(0001) hexagonal FeSr3N3 surface [P63/m] by r2SCAN => adsorption energy of H by r2SCAN -0.97 eV, adsorption energy of NH2 by r2SCAN -1.39 eV, adsorption energy of H less that of NH2 by r2SCAN 0.42 eV